Calculated properties

Q: What does DFT (r2SCAN) give for tetragonal Tb2Ti2O5S2 [I4/mmm, no. 139] (remark: 4f moments left out)?
A: The magnetic moment is 0.00 μB/formula unit.

Task: estimate the AM05 result for L10 MnPd [P4/mmm].
Answer: total magnetic moment per formula unit 0.00 μB

Task: estimate the DFT (r2SCAN) result for orthorhombic FeCoP2 [Pmn2_1, no. 31].
Answer: total spin moment 0.00 μB/formula unit

Task: estimate the DFT (r2SCAN) result for orthorhombic TaCoC [Pnma, no. 62].
Answer: total spin moment 0.00 μB/formula unit

Q: What does HSEsol give for perovskite rubidium manganese fluoride (remark: in its own antiferromagnetic order)?
A: The total magnetic moment is 0.00 μB/formula unit.

Q: What does DFT (r2SCAN) give for LiPt6B [R-3]?
A: The total moment μ_tot is 0.00 μB per formula unit.

Task: estimate the r2SCAN+U result for rhombohedral Ca3MnAsF5 [R-3m, no. 166].
Answer: total spin moment per formula unit 0.00 μB

Task: estimate the DFT (PBEsol) result for Co8Rh3 [C2/m] (remark: another spin order may be lower).
Answer: total spin moment 15.01 μB/formula unit